Calculated properties

1. BaCuGaF₆ (C2, #5): r2SCAN Vzz(Ba) -4.10 ×10²¹ V/m², (Vxx − Vyy)/Vzz at the Ba site 0.26, magnitude of CQ(Ba) 23.4 MHz, maximum barium nuclear quadrupole resonance (NQR) frequency 11.8 MHz, Vzz(Cu) -5.01 ×10²¹ V/m², (Vxx − Vyy)/Vzz at the Cu site 0.40
2. RbBrCl (I4/mmm, #139): r²SCAN+rVV10 Vzz(Rb) 2.19 ×10²¹ V/m², (Vxx − Vyy)/Vzz at the Rb site 0.00, magnitude of CQ(Rb) 7.06 MHz, maximum rubidium nuclear quadrupole resonance (NQR) frequency 3.53 MHz, Vzz(Br) 88.2 ×10²¹ V/m², (Vxx − Vyy)/Vzz at the Br site 0.00